Crystal; Symmetry; Theory; Remark; Specific surface energy [J m-2]
ZnInGaSe4(101); I-4, no. 82; r²SCAN+rVV10; may be polar; 0.60